{"formula": "La2PtAs", "sg": "Cmcm", "xc": "r²SCAN+rVV10", "plasma energy [eV]": 3.36, "v_F,rms [×10⁵ m/s]": 3.94, "product of resistivity and mean free path [×10⁻¹⁶ Ω m²]": 19.9, "plasma frequency along the direction where it is lowest [eV]": 1.32, "ħω_p (max) [eV]": 4.09, "resistivity scaling figure of merit ρλ for the best axis [×10⁻¹⁶ Ω m²]": 14.3}